ReOCl4 (P21/c)
functional: r²SCAN+rVV10
shortest Re–O distance: 1.65 angstrom
shortest Re–Cl distance: 2.27 angstrom

KO (P-6m2)
functional: DFT (PBEsol)
frequency of the lowest Γ-point optical mode (negative values denote imaginary frequencies): 100.3 cm^-1

MgMnBr₆ (magnesium manganese bromide) (P3̄1m, No. 162)
functional: r²SCAN+U+rVV10 shifted to the HSE06 gap
static index of refraction (electronic only): 2.41
high-frequency dielectric constant: 5.81
n(589 nm): 1.82
static electronic birefringence: 0.062
Δn at 589 nm: 0.707
direct absorption onset at α = 1 μm⁻¹: 1.37 eV

InSn₄S₅ (indium tin sulfide) (I4/m, No. 87)
functional: r2SCAN meta-GGA
plasma frequency ωp: 2.47 eV
square root of the mean-square Fermi velocity: 5.96 ×10⁵ m/s
ρ·λ: 49.3 ×10⁻¹⁶ Ω m²
plasma frequency along the direction where it is lowest: 2.37 eV
largest principal value of ωp: 2.65 eV
ρ × λ (best axis): 40.9 ×10⁻¹⁶ Ω m²